First-principles data

Compound & Symmetry & Case & Method & Remark & Result \\
\hline
TlBiCl$_4$ & C2/c, monoclinic & - & r²SCAN+rVV10 & - & electron effective mass for density of states calculations 2.6 m₀; N$_C$ (300 K) 1e+20 cm⁻³; energy difference between the first and second conduction bands 0.03 eV; effective mass (holes) 1.8 m₀; DOS effective mass m*$_{DOS}$ (holes) 2.3 m₀; effective valence band density of states (300 K) 9e+19 cm⁻³ \\
Co$_5$FeS$_8$ & F$\bar{4}$3m, cubic & - & r²SCAN & - & mean Fe spin moment together with the spin it induces in its surroundings 3.62 μ_B \\
CoNi$_3$Si$_4$ & Pm, monoclinic & - & r²SCAN+DMFT at 600 K with a fixed double counting, paramagnetic & - & gap in the paramagnetic DMFT spectral function 0.0 eV; m*/m$_{band}$ (DMFT) 1.10; electronic specific heat coefficient γ per formula unit from dynamical mean-field theory 5.0 mJ/(mol K²); largest instantaneous local magnetic moment along one axis from DMFT 1.28 μ_B; maximum persistent local moment μ$_{loc}$ (one Cartesian component, paramagnetic DMFT) 0.10 μ_B \\
NbW$_4$Mo & C2/m, monoclinic & - & HSE & without LO-TO splitting & top zone-centre optical mode 279 cm-1 \\
Ti (titanium) & C2/m, monoclinic & substitutional Ta atom (Ta$_{Ti}$) (site 1 of 2), 1/36 substitution & r²SCAN & - & ΔE$_{sub}$ 0.21 eV \\
ReB2-type ruthenium diboride & - & - & HSE & - & lowest zone-center optical phonon frequency (negative if imaginary) 182.6 cm-1 \\
Ti$_2$N–β-Ga$_2$O$_3$(001) interface & - & - & r²SCAN with HSE06 band edges & this method failed its lab check & n-type SBH -0.12 eV; p-type SBH 4.30 eV \\
TiRh$_3$Al$_2$ & P4/mmm, tetragonal & - & r²SCAN & - & per-atom electron population of the occupied Ti(3d) states 2.7; normalized first moment of the occupied Ti 3d projected density of states about E$_F$ -3.37 eV; per-atom electron population of the occupied Rh(4d) states 8.4; normalized first moment of the occupied Rh 4d projected density of states about E$_F$ -3.63 eV; per-atom electron population of the occupied Al(3p) states 2.1; normalized first moment of the occupied Al 3p projected density of states about E$_F$ -4.63 eV \\
Sb$_2$Se$_3$ (antimony triselenide) & C2/m, monoclinic & - & r²SCAN+rVV10 & - & mean vibrational wavenumber of the Sb sublattice 99 cm-1; mean vibrational wavenumber of the Se sublattice 121 cm-1 \\
BaCa$_4$Se$_5$ & C2/m, monoclinic & for T = 300 K & r²SCAN+rVV10 & - & phonon frequency below which 50% of the heat is carried for a grain size of 100 nm 69 cm-1; phonon frequency below which 90% of the heat is carried for a grain size of 100 nm 135 cm-1 \\
PdGaTeO$_6$ & C2/c, monoclinic & for T = 600 K & r²SCAN & - & median mean free path of heat carriers 23 nm; κ-weighted median phonon speed 3.2 km/s; median τ of heat-carrying phonons 6.6 ps \\
CdBe3S3Se & Pmm2 & +3% uniaxial strain along [100] & LDA & - & lowest zone-center optical phonon frequency (negative if imaginary) 70.94 cm-1 \\
Pt$_5$Cu & P$\bar{6}$2m, hexagonal & - & r²SCAN & - & reflectance at 589 nm 68.99 %; refractive index at 589 nm 2.266; extinction coefficient k at 589 nm 4.308; refractive index at 193 nm 1.440; extinction coefficient k at 193 nm 1.396 \\
Nb$_4$GaTe$_8$ & F$\bar{4}$3m, cubic & - & GGA-PBEsol & - & mean atomic volume 26.1 A^3/atom \\
SbAs$_3$N$_4$O$_4$ & P1, triclinic & - & LDA & - & formation energy from the elements -0.19 eV atom⁻¹ \\
Fr$_4$NaCl$_5$ & R$\bar{3}$m, rhombohedral & - & r²SCAN+rVV10 & - & energy above hull (E$_{hull}$) 83 meV/atom; D$_{calc}$ 4.69 g cm⁻³; DFT+SOC formation energy -2.161 eV atom⁻¹ \\
La$_2$Dy$_2$Mg$_2$InAl & P$\bar{4}$m2, tetragonal & - & r²SCAN & - & modulus of rigidity (G) 29 GPa; Young's modulus of elasticity 74 GPa \\
BSeS & P-1 & - & PET-MAD-S 1.6+D3(BJ) (machine-learned potential) & - & bulk modulus B$_0$ 12 GPa \\
NaSn$_2$MoF$_8$ & P$\bar{1}$, triclinic & - & r²SCAN+U & - & Mo-site V$_{zz}$ 5.72 ×10²¹ V/m²; η of the EFG at Mo 0.80; Mo quadrupolar coupling constant C$_Q$ (absolute value) 3.05 MHz; maximum molybdenum nuclear quadrupole resonance (NQR) frequency 0.832 MHz \\
PtCu$_2$Al & Pmm2, orthorhombic & - & optB88-vdW & - & mean atomic volume 13.5 A^3/atom \\
K$_2$VF$_6$ & C2/m, monoclinic & - & r²SCAN+U & - & net magnetic moment μ 0.11 Bohr magnetons per atom \\
SrRu$_2$O$_6$ & P$\bar{3}$1m, trigonal & (10$\bar{1}$0) surface, 2 O termination above Ru, from the bulk band edges & r²SCAN & - & CBM depth below vacuum 5.70 eV \\
CaLaPtCu & P3m1, trigonal & - & vdW-DF-C09 & - & density of states N(E) averaged over approximately E$_F$ ± 0.2 eV 0.631 states/eV per atom; average Fermi velocity 3.588 10⁵ m/s \\
Hf$_2$Pt$_2$AlSb & Fdd2, orthorhombic & neutral Hf-site vacancy (V$_{Hf}$), 24 atoms/cell & r²SCANh & doubtful: the moment doesn't fit the electron count, so bands are partly filled on this k-mesh & calculated largest energy gap near the Fermi level 0.816 eV; calculated energy gap between occupied and unoccupied states 0.000 eV; total magnetization of the cell 1.002 μ_B; maximum atom-resolved spin moment 0.105 μ_B \\